CaLuCuS3 (R3m, rhombohedral) by HSEsol → cell volume V (hexagonal axes) 364.9 Å³, number of atoms in the cell 18